Simulation summary

ScNi2Cu4 (I4/mmm, tetragonal) | DFT-r2SCAN | Re(ε) at 633 nm -5.8 | optical dielectric constant (imaginary part, 633 nm) 19